Calculated properties

Al3BN4 [Cm], 1s core orbital of nitrogen; DFT-HSE06; binding energy from the valence band top 394.26 eV
MgCdTe2 [R3m], 2p core orbital of magnesium, reference: magnesium, in space group 194; DFT-r2SCAN; binding energy from the valence band top 49.85 eV; binding energy shift 0.35 eV; initial state part of the shift -0.64 eV; screening part of the shift 0.99 eV